DFT results

According to r²SCAN+U, Sr2MgPuO6 in No. 14 has an on-site magnetic moment m_Pu of 2.09 Bohr magnetons. According to r²SCAN, NiCu5 in No. 12 has an electric field gradient Vzz at Ni of 0.28 ×10²¹ V/m², a η of the EFG at Ni of 0.70, a Ni NQCC (absolute value) of 1.10 MHz and a max. NQR freq. (Ni) of 0.594 MHz. According to r²SCAN, Rh3Ga2Al in P4/mmm has an electric field gradient Vzz at Ga of -0.44 ×10²¹ V/m², a η of the EFG at Ga of 0.00, a Ga NQCC (absolute value) of 1.80 MHz, a max. NQR freq. (Ga) of 0.900 MHz, an electric field gradient Vzz at Al of 0.32 ×10²¹ V/m² and a η of the EFG at Al of 0.00. According to r²SCAN, LaPtIn4Ga2 in No. 123 has a density of states N(E) averaged over approximately EF ± 0.2 eV of 0.274 states/eV per atom. According to r²SCAN, TiPdIn in No. 194 has a Pd NQCC (absolute value) of 100 MHz, a max. NQR freq. (Pd) of 30.0 MHz, an electric field gradient Vzz at In of 13.4 ×10²¹ V/m², a η of the EFG at In of 0.01, an In NQCC (absolute value) of 251 MHz and a max. NQR freq. (In) of 41.8 MHz. According to r²SCAN, BeCdSi2As4 in No. 82 has a single-axis rms displacement u_rms (Be, 298 K) of 0.102 Å, a single-axis rms displacement u_rms (Cd, 298 K) of 0.105 Å, a single-axis rms displacement u_rms (Si, 298 K) of 0.083 Å and a single-axis rms displacement u_rms (As, 298 K) of 0.084 Å. According to r²SCAN with HSE06 band edges, N vacancy in Y5ScN6 in C2/m (site 8j at 0.24 0.34 0.75) (remark: further charges may be stable; Its formation energy is below zero at every Fermi level, so either the crystal takes up this defect in bulk, or a competing phase that would limit it isn't listed) has a (3+/2+) level relative to the valence band maximum of 0.39 eV and a (3+/2+) level's depth below the conduction band minimum of 0.68 eV. At the r²SCAN level, In2WO6 in No. 136 (for T = 600 K) shows a lattice contribution to the thermal conductivity of 5.6 W/mK, a lattice thermal conductivity without isotope scattering of 5.6 W/mK, a lattice thermal conductivity of a polycrystal with 100 nm grains of 4.3 W/mK, a phonon thermal diffusivity of 1.8 mm²/s, a constant-volume volumetric heat capacity ρc_v of 3.11 MJ/(m³ K) and an anharmonic phonon line width in % of frequency (heat-capacity-weighted average) of 5.3. According to r²SCAN+D3(BJ), TaWS2Se2 in No. 156 has a volume of 20.0 Å3/atom. According to r²SCAN, NbSi in Cmcm has an interband part of Im ε(ω) at a photon energy of 3 eV of 14 and an interband part of Im ε(ω) at a photon energy of 5 eV of 12. According to r²SCAN, SnGe7 in No. 146 has a lattice parameter a of 10.13 Å, a cell length c of 6.045 Å, a crystallographic density Dx of 5.818 g/cm3 and an average nearest-neighbour interatomic distance of 2.479 Å. According to r²SCAN, Nd6PuO12 in No. 148 has a minimum plutonium–oxygen bond distance d_min of 2.08 Å and a minimum neodymium–oxygen bond distance d_min of 2.32 Å. According to HSE, CaBiO2Cl in No. 11 has a theoretical minimum direct energy gap of 4.94 eV, a theoretical Eg (with SOC) of 4.38 eV and a theoretical lowest direct bandgap including spin-orbit interaction of 4.74 eV. According to r²SCAN, Rb4CuHg3F12 in I4/mmm has an energy above the convex hull of 18 meV per atom, an E_coh of 3.15 eV/atom, a crystallographic density Dx of 5.80 g/cm3 and a formation energy with SOC of -2.200 eV/atom. According to r²SCAN with HSE06 band edges, Cr substituting for Cu (Cr_Cu) in wurtzstannite Cu2CdGeS4 (defect formation energy minimized over growth conditions) has a formation energy (EF = Eg/2) of 1.66 eV. At the N12-SX level, NaMgLaAg in No. 216 (in the unit cell of CaMgLaAg) shows a theoretical band gap of 0.00 eV. At the r²SCAN+U level, LiCaMnF6 in C2/c shows a m*_DOS (electrons) of 13 m_0, a Nc at 300 K of 1.2e+21 per cm³, an energy difference from the first conduction band to the next with the same spin of 0.00 eV, an energy distance to the bottom of the conduction band of opposite spin of 2.17 eV, a hole effective mass of 15 m_0 and a hole DOS mass mdh of 6.9 m_0. At the PET-MAD, anharmonic (SCPH), on a structure that the potential relaxed and DFT didn't level, AgIn2AsTe2 in No. 119 (temperature: 300) shows a static frequency of the softest supercell mode at 300 K from SCPH with an MLIP of 15 cm⁻¹, a SCPH static frequency of the lowest cell-doubling phonon at 300 K with an MLIP of 23 cm⁻¹, an anharmonicity score σ^A with quantum zero-point fluctuations at 300 K from SCPH using an MLIP of 0.26, a MLIP-based SCPH lattice vibrational free energy at 300 K of -58.4 meV per atom, a minimum T with no imaginary phonon modes (SCPH + MLIP) of 0.0 K and a degree of anharmonicity σ at 300 K from SCPH with a machine-learning interatomic potential, neglecting zero-point vibrations of 0.26. According to r²SCAN+SOC, ZrNbO4 in No. 12 has a SOC-induced valence-band spin splitting of 0.00 meV, a valence-band spin-splitting coefficient α of 0.00 eV Å, a spin-orbit-induced spin splitting in the conduction band of 0.00 meV and a k-linear conduction-band spin-splitting coefficient of 0.00 eV Å. According to r²SCAN+U+rVV10, Ra2Cu2O5 in No. 33 has a volume of 17.2 Å3/atom. At the r²SCAN level, La2IrAuZn4 in No. 38 (remark: elastically unstable) shows a 44 component of the elastic stiffness tensor in Voigt notation of -2.9 GPa, a 55 component of the elastic stiffness tensor in Voigt notation of 23.1 GPa and a 66 component of the elastic stiffness tensor in Voigt notation of 54.0 GPa. At the r²SCAN+rVV10 level, a neutral Se vacancy (V_Se) in Sr2Cu2CoO2Se2 in No. 139 shows a vacancy-induced change in total magnetic moment of 0.00 Bohr magnetons. At the r²SCAN+U level, LiCaUF8 in No. 82 shows an energy offset ΔE to the next same-spin valence band of 1.82 eV and an energy separation between the spin-up and spin-down valence-band maxima of 1.89 eV. According to r²SCAN, BiZnInF6 in No. 149 has an electric field gradient Vzz at F of -5.28 ×10²¹ V/m² and a η of the EFG at F of 0.79.